{"compound": "Pd4Sc2LaMg", "space_group": "R-3m", "system": "Hf substituting for Sc, sublattice concentration 1/8", "method": "r²SCAN", "density of states N(E) averaged over approximately EF ± 0.4 eV [states/eV per atom]": 0.615}
{"compound": "HfNi2Si2", "space_group": "I4/mmm", "system": "Sb substituting for Hf, 1 in 5", "method": "SG4", "density of states N(E) averaged over approximately EF ± 0.4 eV [states/eV per atom]": 0.519}